Computed values

Ag2BaZn in No. 166 by r²SCAN -> resistivity times mean free path along worst axis 29.2 ×10⁻¹⁶ Ω m²
Y3CoIn3Sn2 in P-62m by r²SCAN -> resistivity times mean free path along worst axis 47.0 ×10⁻¹⁶ Ω m²